First-principles data

C [Ia-3] was studied in DFT-r2SCAN, where its conventional cell volume equals 89.46 Å³ and its number of atoms in the cell equals 16. Within PET-OMAD-S (machine-learned potential), MgZr2Al [P4/mmm] is found to have a conventional cell volume (Z = 1) of 80.94 Å³ and a volume per atom of 20.23 Å³. ordered InSe0.75S0.25 [R3m] was studied in HSE06+D3(BJ), where its conventional cell volume (hexagonal axes, 24 atoms) equals 657.4 Å³ and its volume per atom equals 27.39 Å³. SrO4 [C2/c] was studied in DFT (LDA), where its conventional cell volume (Z = 4) equals 229.9 Å³.